First-principles data

Task: estimate the r2SCAN+rVV10 result for Bi2Ca in I41/amd, No. 141.
Answer: absorption of a small sphere in water (400 to 700 nm) 19 μm²/μm³ and absorption of a small sphere in water (700 to 1350 nm) 4.2 μm²/μm³

Q: What does r²SCAN give for Cu6Pd12Co in R-3, No. 148?
A: The electrons per atom (filled shells, Co 3d) is 7.5, the band centre from the Fermi level (filled shells, Co 3d) is -2.94 eV, the electrons per atom (filled shells, Pd 4d) is 9.4, the band centre from the Fermi level (filled shells, Pd 4d) is -2.65 eV, the electrons per atom (filled shells, Cu 3d) is 9.8 and the band centre from the Fermi level (filled shells, Cu 3d) is -2.10 eV.

Q: What does r2SCAN+rVV10 give for Bi3Y8SbTe4 in R-3m, No. 166?
A: The quadrupole coupling size (Sb) is 21.4 MHz and the highest NQR line (Sb) is 6.43 MHz.

Task: estimate the r2SCAN+rVV10 result for I4/mmm Ba3In2O6(001) on Fm-3m SrS(100).
Answer: work of separation 1.34 J/m², shortest distance across 2.50 Å and interface dipole -1.50 eV

Q: What does r²SCAN give for Y2ScZnC in P4/mmm?
A: The electrons per atom (filled shells, Y 4d) is 2.1, the band centre from the Fermi level (filled shells, Y 4d) is -1.49 eV, the electrons per atom (filled shells, Sc 3d) is 1.7, the band centre from the Fermi level (filled shells, Sc 3d) is -1.38 eV, the electrons per atom (filled shells, Zn 3d) is 10 and the band centre from the Fermi level (filled shells, Zn 3d) is -6.49 eV.

Task: estimate the r2SCAN+rVV10 result for C10H8Br4N2Pt in Pc.
Answer: mean electron mass 7.20 electron masses

Task: estimate the r²SCAN result for Ag2CuBa8 in C2/m, No. 12.
Answer: electrons per atom (filled shells, Ba 5p) 6.0, band centre from the Fermi level (filled shells, Ba 5p) -14.56 eV, electrons per atom (filled shells, Cu 3d) 9.9, band centre from the Fermi level (filled shells, Cu 3d) -2.56 eV, electrons per atom (filled shells, Ag 4d) 9.9 and band centre from the Fermi level (filled shells, Ag 4d) -4.74 eV

Q: What does r²SCAN give for Fe5Ni6Zn in Immm?
A: The energy of formation is -0.10 eV per atom.

Q: What does r²SCAN give for benitoite-type ZrBaSi3O9 (at 600 K)?
A: The frequency below which heat is carried in 100 nm grains (50%) is 72 cm-1 and the frequency below which heat is carried in 100 nm grains (90%) is 410 cm-1.

Task: estimate the r2SCAN+rVV10 result for TiPtGe (110)/cubic CsPbBr3 (110).
Answer: work of separation 1.02 J/m², shortest distance across 2.45 Å and interface dipole -1.05 eV

Task: estimate the r2SCAN+rVV10 result for CuScO2 (10-10)/Bi2O2Se (101).
Answer: work of separation 0.431 J/m², shortest distance across 2.27 Å and interface dipole 0.270 eV

Task: estimate the r2SCAN+rVV10 result for TlK3Rb2Br6 in C2/m, No. 12.
Answer: field gradient Vzz (Rb) -0.73 ×10²¹ V/m², field gradient's asymmetry (Rb) 0.38, quadrupole coupling size (Rb) 2.34 MHz, highest NQR line (Rb) 1.20 MHz, field gradient Vzz (Tl) -1.39 ×10²¹ V/m² and field gradient's asymmetry (Tl) 0.24

Task: estimate the HSE06 with spin–orbit coupling result for n-type carriers in Mg4Te3S in Pmn21, No. 31.
Answer: Seebeck coefficient at 600 K (doping 1e+18 per cm³) -384 μV/K, Seebeck coefficient at 600 K (doping 1e+19 per cm³) -197 μV/K and Seebeck coefficient at 600 K (doping 1e+20 per cm³) -65 μV/K

Q: What does PET-OMat-S (machine-learned potential) give for CdAg2SiSe2S2 in Pc, No. 7?
A: The transverse speed of sound in a polycrystal is 1.778 km/s and the elastic Debye temperature is 205.0 K.

Q: What does LDA give for PbAuNi2 in Fm-3m, No. 225?
A: The lowest optical phonon at the zone centre (negative if imaginary) is 121.1 cm⁻¹.

Q: What does r²SCAN give for Ga2ZnRh4Ni in P4/mmm, No. 123?
A: The interband ε2 (3 eV) is 14 and the interband ε2 (5 eV) is 5.1.

Q: What does r²SCAN give for PuTh2Ca3N6 in C2/m, No. 12?
A: The mean electron mass is 8.70 electron masses.

Task: estimate the HSE06 with spin–orbit coupling result for hole transport in NbGaSr2O6 in I4/m, No. 87.
Answer: Seebeck coefficient at 900 K (doping 1e+18 per cm³) 837 μV/K, Seebeck coefficient at 900 K (doping 1e+19 per cm³) 638 μV/K, Seebeck coefficient at 900 K (doping 1e+20 per cm³) 440 μV/K and Seebeck coefficient at 900 K (doping 1e+21 per cm³) 244 μV/K

Q: What does r²SCAN give for BaScO2F in P4/mmm?
A: The field gradient Vzz (Ba) is -11.7 ×10²¹ V/m², the field gradient's asymmetry (Ba) is 0.00, the quadrupole coupling size (Ba) is 66.7 MHz, the highest NQR line (Ba) is 33.4 MHz, the field gradient Vzz (Sc) is 7.16 ×10²¹ V/m² and the field gradient's asymmetry (Sc) is 0.00.

Task: estimate the PBEsol result for CoCrMn7 in Fmm2, No. 42.
Answer: mean distance from Cr to its 12 nearest neighbours 2.472 Å

Task: estimate the r²SCAN result for Sr2Rh3Sb in P63/mmc.
Answer: nearest neighbours (Rh–Sb) 2.75 Å and nearest neighbours (Sr–Sr) 3.07 Å

Task: estimate the HSE06 result for CsKAuAs in Ama2.
Answer: lowest optical phonon at the zone centre (negative if imaginary) 36.32 cm⁻¹

Q: What does PBEsol+D3(BJ) give for CdPbSSe in P3m1?
A: The calculated band gap is 0.81 eV.

Task: estimate the r2SCAN+rVV10 result for Pu3PbRb3Se8 in R-3m, No. 166.
Answer: states at the Fermi level per eV per atom of its element (Pb 6s) 0.005, states at the Fermi level per eV per atom of its element (Pb 6p) 0.029, states at the Fermi level per eV per atom of its element (Pu 6d) 0.062, states at the Fermi level per eV per atom of its element (Pu 5f) 2.74 and states at the Fermi level per eV per atom of its element (Se 4p) 0.048